First-principles data

TaNbO5 (P21/c), (001) surface, ending in 2 O over Nb, from the bulk band edges | HSE06 hybrid DFT | CBM depth below vacuum 5.5 eV
rhombohedral AcKSe₂ (R3̄m, no. 166), -1% isotropic strain within the (0001) plane | DFT (PBEsol) | lowest zone-center optical phonon frequency (negative if imaginary) 85.98 cm-1 | mean electronic dielectric constant ε_∞ 5.123 | orientationally averaged refractive index in the long-wavelength limit 2.263 | Δn (n_e − n_o) -0.287
MgPd5Pt6 (Immm) | r2SCAN meta-GGA | computed fundamental gap including spin–orbit effects 0.00 eV
tetragonal YCuZnGa₂ (I4̄m2, no. 119) | r2SCAN meta-GGA | elastic tensor component C11 171 GPa | elastic tensor component C12 40.0 GPa | elastic tensor component C13 72.3 GPa | elastic tensor component C33 150 GPa | elastic tensor component C44 49.3 GPa | elastic tensor component C66 45.3 GPa
orthorhombic Mn₃Ni₅ (Cmmm, no. 65) | r2SCAN meta-GGA | bulk modulus B 168 GPa
Sr2CaCd2Sb2F4 (I4/mmm) | r²SCAN+rVV10 | ρ_calc 5.57 g cm⁻³ | energy relative to competing phases 76 meV per atom | atomization energy per atom 4.18 eV per atom
Zn₂SiO₄-IV | r2SCAN meta-GGA | average on-site IFC (Zn) 183 N/m | average on-site IFC (Si) 711 N/m | average on-site IFC (O) 301 N/m
amorphous Si52Mg37Al11 oxide | r²SCAN+rVV10 (remark: a learned potential made the glass) | high-frequency dielectric constant 2.48 | ε(0) 6.32
tetragonal WIrZn (P4/nmm, no. 129) | r2SCAN meta-GGA | volume-normalized absorption cross section of a small nanosphere in water (400–700 nm) 8.6 μm²/μm³ | volume-normalized absorption cross section of a small nanosphere in water (700–1350 nm) 4.2 μm²/μm³
monoclinic SrMgCu₂H₆ (C2/c, no. 15) | r2SCAN meta-GGA | energy above the convex hull 45 meV per atom | atomization energy per atom 2.79 eV per atom | ρ_calc 3.82 g cm⁻³
monoclinic La₂YMg₆Nb₃N₁₂ (C2, no. 5), temperature: 300 | Boltzmann equation in PET-MAD, on a structure that the potential relaxed and DFT didn't | directionally averaged lattice contribution to the thermal conductivity at room temperature (MLFF + BTE) 2.22 W/(m·K) | isotopically pure mean κ_L at room temperature (MLIP, BTE) 2.23 W/(m·K) | average fractional linewidth Γ/ω at room temperature from the phonon BTE with an ML potential 2.56 % | fractional contribution of the wave-like channel to κ_ph at room temperature from the BTE using a machine-learning potential (MLP) 21.75 % | proportion of heat-carrying phonon scattering due to 4-phonon interactions at room temperature (Peierls-Boltzmann equation, machine-learning force field) 3.2 % | MFP below which phonons contribute 50% of κ_lat at room temperature (ML potential, BTE) 26.0 nm
tetragonal Sr₅Bi₂OS (P4/mmm, no. 123) | r²SCAN+SOC (remark: The undoped crystal's own electrons and holes change the coefficient by 10 μV/K or more up to 10¹⁸ per cm³ at 900 K, and the second set's often at heavier doping and lower temperature too. Those values hang on the gap, and on giving electrons and holes the same relaxation time. r2SCAN usually makes a gap too narrow) | intrinsic thermopower at 600 K with a scattering rate proportional to the density of states 229 μV/K | intrinsic thermopower at 900 K with a scattering rate proportional to the density of states 200 μV/K
rhombohedral Li₇NbO₆ (R3, no. 146) | r2SCAN meta-GGA (remark: signs depend on the cell's orientation) | piezoelectric matrix element d11 (strain-charge form) 3.6 pC/N | piezoelectric matrix element d14 (strain-charge form) 1.5 pC/N | piezoelectric matrix element d15 (strain-charge form) -5.7 pC/N | piezoelectric matrix element d22 (strain-charge form) -4.9 pC/N | piezoelectric matrix element d31 (strain-charge form) -0.3 pC/N | piezoelectric matrix element d33 (strain-charge form) 0.1 pC/N
MnHfN2 (I41/amd) | r2SCAN meta-GGA | principal component of the electric field gradient at the manganese site 4.27 ×10²¹ V/m² | (V_xx − V_yy)/V_zz at the Mn site 0.00 | Mn quadrupolar coupling magnitude 34.0 MHz | highest Mn NQR frequency 10.2 MHz | principal component of the electric field gradient at the hafnium site 6.17 ×10²¹ V/m² | (V_xx − V_yy)/V_zz at the Hf site 0.00
rhombohedral Sb₂Se₂Te (R3m, no. 160), Pb(Sb) (next to 6 Se), 1 of 14 replaced | rVV10 | ΔE_sub -0.2 eV
AgLaPt (P4/nmm) | MACE-MPA-0 (machine-learned potential) (remark: without LO-TO splitting) | ω_max(Γ) 119 cm-1
orthorhombic SrAu₃Zn₂ (Cmcm, no. 63) | r2SCAN meta-GGA | volume-normalized absorption cross section of a small nanosphere in water (400–700 nm) 22 μm²/μm³ | volume-normalized absorption cross section of a small nanosphere in water (700–1350 nm) 4.4 μm²/μm³
tetragonal ZrNbRu₂ (P4/mmm, no. 123) | r2SCAN meta-GGA | CIELAB lightness L* 78 | a* -1 | CIELAB b* -2 | C*_ab 2
G-phase Ti₆Ni₁₆Ge₇ | r2SCAN meta-GGA | heat of formation -0.5 eV per atom
tetragonal Rb₂MoOF₅ (I4mm, no. 107) | r²SCAN+U | average Bader volume of Rb 25.8 Å3 | average Bader volume of Mo 9.2 Å3 | average Bader volume of O 17.6 Å3 | average Bader volume of F 16.6 Å3
trigonal ScMgPt₂Al₂ (P3̄m1, no. 164) | r2SCAN meta-GGA | interband contribution to ε_2 at 0.5 eV 66 | interband contribution to ε_2 at 0.75 eV 44 | interband contribution to ε_2 at 1 eV 27 | interband contribution to ε_2 at 1.25 eV 15 | interband contribution to ε_2 at 1.5 eV 12 | interband contribution to ε_2 at 2 eV 13
monoclinic ScTa₅C₅ (C2/m, no. 12) | r2SCAN meta-GGA | elastic tensor component C11 542 GPa | elastic tensor component C12 138 GPa | elastic tensor component C13 175 GPa | elastic tensor component C22 555 GPa | elastic tensor component C23 124 GPa | elastic tensor component C33 538 GPa
trigonal In₃Al₃NP₅ (P3m1, no. 156) | DFT (PBEsol) | shear modulus (VRH average) 38.35 GPa | Young's modulus (Voigt–Reuss–Hill average) 99.58 GPa | C11 139.1 GPa | C12 55.80 GPa | C13 48.13 GPa | C33 158.9 GPa
monoclinic NaMo₂O₂(PO₄)(P₂O₇) (P2₁/c, no. 14) | r²SCAN+U | conduction-band effective mass 5.80 mₑ
Hf5Ta (P-62m) | DFT (PBEsol) | electronic DOS in a window of about ±0.2 eV centered on the Fermi energy 1.248 states/eV per atom
orthorhombic Sc₃RhC₄ (Immm, no. 71) | r2SCAN meta-GGA | dν/dP of the highest-wavenumber mode 3.7 cm-1/GPa | Grueneisen coefficient of the highest-lying vibrational mode 0.62 | lowest mode Grüneisen parameter γ_i, excluding modes below 50 cm-1 0.61 | modulus of volume elasticity 187 GPa
Ca3NiPd6Pt2 (R-3m) | r2SCAN meta-GGA | magnetic moment 0.0 Bohr magnetons per atom
Ca2LaRh (Cmcm), (001) surface, ending in Ca over LaRh | r2SCAN meta-GGA | electron work function 2.6 eV
trigonal RbK₂H₃ (P3̄m1, no. 164) | r²SCAN+SOC | spin splitting of the valence band 0.00 meV | valence-band spin-splitting coefficient α 0.00 eV Å | conduction band spin-splitting energy 0.00 meV | conduction-band spin-splitting coefficient α 0.00 eV Å
monoclinic SnGe₆Se₃Te₄ (Cm, no. 8), Hᵢ×, 56-atom cell, chemical potentials of the pure elements | DFT-LDA (remark: doubtful: it includes the strain energy of another functional's geometry) | formation enthalpy 0.8 eV
orthorhombic Ca₂RhPtP₂ (Pmc2₁, no. 26) | r2SCAN meta-GGA | cell volume per atom 19 Å³/atom
orthorhombic PtAl₂ (Pnma, no. 62) | r2SCAN meta-GGA | ħω_p 5.54 eV | v_F,rms 8.17 ×10⁵ m/s | ρ_0 × λ 13.9 ×10⁻¹⁶ Ω m² | minimum unscreened plasma frequency 5.31 eV | ω_p,max 5.87 eV | resistivity × MFP along the best axis 12.9 ×10⁻¹⁶ Ω m²